Computed values

We ran optB88-vdW on orthorhombic calcium iridate (CaIrO₃) in Cmcm, no. 63 and found that its spin moment at the Ir site is 0.32 μ_B.

When cubic IrHo in Pm3̄m, no. 221 is calculated with AM05 (remark: 4f moments left out), the spin moment at the Ir site is 0.00 μ_B.